{"formula": "BaSrMgAs2", "sg": "Cmc21, orthorhombic", "case": "holes", "xc": "r2SCAN + spin-orbit coupling", "maximum power factor divided by relaxation time at 300 K [×10¹⁰ W/(m K² s)]": 6.2, "maximum power factor divided by relaxation time at 600 K [×10¹⁰ W/(m K² s)]": 17, "maximum power factor divided by relaxation time at 900 K [×10¹⁰ W/(m K² s)]": 27}